Calculated properties

With MS0, we obtain for tetragonal HfTiN2O [I4mm, no. 107] a theoretical band gap of 1.48 eV. Calculations on monoclinic Sm3SbO3 [C2/m, no. 12] (temperature: 300 K) with r²SCAN yield a frequency below which heat is carried (50%) of 47 cm-1 and a frequency below which heat is carried (90%) of 126 cm-1. Calculations on tetragonal SrLa2Te4 [I-42d, no. 122] with r2SCAN+rVV10 yield a mean Bader basin volume (Sr) of 19.6 Å³, a mean Bader basin volume (La) of 23.3 Å³ and a mean Bader basin volume (Te) of 41.3 Å³. With LDA, we obtain for tetragonal Li2SrGeSe4 [I-42m, no. 121] (at 1.5 GPa) a theoretical band gap of 0.97 eV. With LDA, we obtain for tetragonal Ti5CuAl4 [P4/mmm, no. 123] a density of states within about 0.2 eV of the Fermi level of 0.867 states/eV per atom. Calculations on monoclinic CaMgGe2O6 (110) [C2/c, no. 15] (O-terminated, with Mg beneath) with r²SCAN yield an outer atoms move out from slab middle (O) of 0.04 Å. With r²SCAN, we obtain for Li5Tl2 [R-3m] a plasma energy (a) of 5.9 eV and a plasma energy (c) of 5.6 eV. Calculations on electrons in 2H-WTe2 with HSE06+SOC yield a Seebeck coefficient at 900 K (doping 1e+18 per cm³) of -562 μV/K, a Seebeck coefficient at 900 K (doping 1e+19 per cm³) of -521 μV/K, a Seebeck coefficient at 900 K (doping 1e+20 per cm³) of -327 μV/K and a Seebeck coefficient at 900 K (doping 1e+21 per cm³) of -140 μV/K.